Calculated properties

We ran r2SCAN on PdAg4Au4 in I4/mmm and found that its worst-axis resistivity scaling figure of merit ρ_0 × λ is 14.6 ×10⁻¹⁶ Ω m².
When CrMo5V6 in Cmmm is calculated with r2SCAN, the worst-axis resistivity scaling figure of merit ρ_0 × λ is 12.5 ×10⁻¹⁶ Ω m².
When Ni2LaGe2 in I4/mmm is calculated with r2SCAN, the worst-axis resistivity scaling figure of merit ρ_0 × λ is 12.2 ×10⁻¹⁶ Ω m².
When HfZr5Zn6 in Cmmm is calculated with r2SCAN, the worst-axis resistivity scaling figure of merit ρ_0 × λ is 56.8 ×10⁻¹⁶ Ω m².